Simulation summary

Calculations on trigonal Ba₅Pt₂O₉ (barium platinum oxide) (space group P321, #150) (at 600 K) with r2SCAN meta-GGA yield a cubic forces at classical thermal displacements percent of harmonic of 24, a four phonon percent of heat carrying phonons scattering of 11 and a tunnelling percent of conductivity of 42.